Computed values

hexagonal ZrB2(0001)/o-Zr3N4(100) stack | r2SCAN+rVV10 (remark: this method failed a lab check: work of separation) | work of interfacial separation: 3.99 J/m^2
CaPdO3 (Imma, #74) | DFT-HSE06 | computed bandgap energy: 1.21 eV
CsBaPuO4 (I4mm, #107) | r2SCAN+U | magnetization M: 0.00 Bohr magnetons per atom
Ti2CoAl2 (P-1, #2) | DFT (LDA) | electronic DOS in a window of about ±0.4 eV centered on the Fermi energy: 0.961 states/eV per atom